DFT results

Au2 In6 Sr1 in P4/mmm, No. 123 by r²SCAN => energy above the convex hull 102 meV per atom, atomization energy per atom 2.88 eV per atom, electronic DOS g(EF) 0.43 per eV per atom, Sommerfeld constant without mass enhancement 9.18 mJ/(mol K²), D_calc 8.52 g/cm³, heat of formation with spin-orbit effects included -0.327 eV per atom
melt-quenched amorphous tantalum titanium barium oxide (Ti/(Ta+Ti+Ba) = 0.23, Ba/(Ta+Ti+Ba) = 0.06) by r2SCAN+rVV10 (remark: a learned potential made the glass) => phonon entropy Sph (T = 300 K) 2.45 k_B per atom, ZPE 71.3 meV per atom
Mo3 Ta3 W2 in Immm, No. 71 by r²SCAN => energy above the convex hull 0.0 meV per atom, atomization energy per atom 7.27 eV per atom, electronic DOS g(EF) 0.44 per eV per atom, Sommerfeld constant without mass enhancement 8.24 mJ/(mol K²), D_calc 15.13 g/cm³, heat of formation with spin-orbit effects included -0.183 eV per atom
CaNiPt in Imma by r²SCAN => energy above the convex hull 0.0 meV per atom, atomization energy per atom 4.80 eV per atom, electronic DOS g(EF) 0.88 per eV per atom, Sommerfeld constant without mass enhancement 6.24 mJ/(mol K²), D_calc 9.69 g/cm³, heat of formation with spin-orbit effects included -0.653 eV per atom
Ga3 Ni1 Pt4 Sr2 in P-4m2, No. 115 by r²SCAN => energy above the convex hull 54 meV per atom, atomization energy per atom 4.75 eV per atom, electronic DOS g(EF) 0.47 per eV per atom, Sommerfeld constant without mass enhancement 11.0 mJ/(mol K²), D_calc 10.69 g/cm³, heat of formation with spin-orbit effects included -0.778 eV per atom
Mo1 Ta1 W1 in Fmm2, No. 42 by r²SCAN => energy above the convex hull 83 meV per atom, atomization energy per atom 7.26 eV per atom, electronic DOS g(EF) 0.45 per eV per atom, Sommerfeld constant without mass enhancement 3.21 mJ/(mol K²), D_calc 15.55 g/cm³, heat of formation with spin-orbit effects included -0.079 eV per atom
B4 Ni1 W3 in Cm, No. 8 by PBEsol+DMFT => linear specific heat coefficient γ 7.088 mJ/(mol K²)
Cu2 Mn1 Pt1 in P4/mmm, No. 123 by r²SCAN => energy above the convex hull 59 meV per atom, atomization energy per atom 4.50 eV per atom, electronic DOS g(EF) 0.21 per eV per atom, Sommerfeld constant without mass enhancement 1.96 mJ/(mol K²), D_calc 11.8 g/cm³, heat of formation with spin-orbit effects included -0.309 eV per atom
S4 Ti2 V1 in C2/m, No. 12 by r²SCAN => energy above the convex hull 0.0 meV per atom, atomization energy per atom 5.25 eV per atom, electronic DOS g(EF) 0.31 per eV per atom, Sommerfeld constant without mass enhancement 5.18 mJ/(mol K²), D_calc 3.82 g/cm³
CoRuAlSi in Pmmm by r²SCAN => energy above the convex hull 35 meV per atom, atomization energy per atom 5.43 eV per atom, electronic DOS g(EF) 0.22 per eV per atom, Sommerfeld constant without mass enhancement 2.12 mJ/(mol K²), D_calc 7.57 g/cm³
Ge3 Ni2 Ta1 in P4/mmm, No. 123 by PBEsol+DMFT => linear specific heat coefficient γ 6.636 mJ/(mol K²)
Al3 Sc1 Th2 in P63/mmc, No. 194 by r²SCAN => energy above the convex hull 0.0 meV per atom, atomization energy per atom 4.87 eV per atom, electronic DOS g(EF) 0.44 per eV per atom, Sommerfeld constant without mass enhancement 6.18 mJ/(mol K²), D_calc 7.07 g/cm³, heat of formation with spin-orbit effects included -0.432 eV per atom
Mg1 Pd2 Y2 in Immm, No. 71 by r²SCAN => energy above the convex hull 36 meV per atom, atomization energy per atom 4.37 eV per atom, electronic DOS g(EF) 0.62 per eV per atom, Sommerfeld constant without mass enhancement 7.30 mJ/(mol K²), D_calc 6.30 g/cm³
Ca1 Ge2 Rh2 in I4/mmm, No. 139, (100) slab, 4.1 Å film by PBEsol+DMFT => linear specific heat coefficient γ 8.110 mJ/(mol K²)
wurtzite-kesterite Ag2ZnSiS4 by r²SCAN => phonon entropy at 50 K 45.6 J/(mol K), phonon entropy at 100 K 103.2 J/(mol K), phonon entropy at 200 K 196.0 J/(mol K), phonon entropy at 298 K 263.2 J/(mol K), phonon entropy at 600 K 393.6 J/(mol K), phonon entropy at 1000 K 493.6 J/(mol K)
Fe1 Nb1 Ni2 in P4/mmm, No. 123 by PBEsol+DMFT => linear specific heat coefficient γ 20.788 mJ/(mol K²)